Simulation summary

Task: estimate the HSEsol result for HfIn5Pt4 (C2/m).
Answer: unit cell volume 393.0 Å³, number of formula units Z 2 and volume per atom 19.65 Å³